Calculations on Ga2InNaS4 (space group I4/m, tetragonal) with DFT-r2SCAN (remark: doubtful: the cell and its end members may not have kept one structure) yield an E_mix (ref. InGaS2 and NaGaS2, both I4/mcm) of 83.15 meV per atom.